Computed values

YGaN2 (space group Pna21) by HSE06, with r2SCAN's spin-orbit correction → calculated energy gap of the photodiode's absorbing layer 3.61 eV
monoclinic SiAs (space group C2/m) by HSE06, with r2SCAN's spin-orbit correction → calculated energy gap of the photodiode's absorbing layer 1.52 eV